Within r²SCAN, InPt$_5$ (Cmmm, orthorhombic) is found to have a reflectivity for light of wavelength 450 nm of 63 %, a reflectivity for light of wavelength 550 nm of 67 %, a reflectivity for light of wavelength 633 nm of 67 % and a reflectivity for light of wavelength 650 nm of 67 %.